{"formula": "PtGe2", "sg": "Fm-3m", "xc": "HSE06", "unit cell volume (Z = 4) [Å³]": 216.3, "volume per atom [Å³]": 18.02}
{"formula": "orthorhombic Ga2Ir", "sg": "Immm", "xc": "LDA", "unit-cell volume [Å³]": 98.83, "number of atoms in the cell": 6, "volume per atom [Å³]": 16.47}